Computed values

We ran r2SCAN on Ru4IrGa5 (P4/mmm) and found that its states at the Fermi level per eV per atom of its element (Ru 4d) is 1.42, its states at the Fermi level per eV per atom of its element (Ir 5d) is 0.34, its states at the Fermi level per eV per atom of its element (Ga 4s) is 0.019 and its states at the Fermi level per eV per atom of its element (Ga 4p) is 0.12.
We ran r2SCAN on Ca2Ni4InSi3 (P-4m2) and found that its states at the Fermi level per eV per atom of its element (Ca 3d) is 0.43, its states at the Fermi level per eV per atom of its element (Ni 3d) is 0.59, its states at the Fermi level per eV per atom of its element (In 5s) is 0.048, its states at the Fermi level per eV per atom of its element (In 5p) is 0.46 and its states at the Fermi level per eV per atom of its element (Si 3p) is 0.49.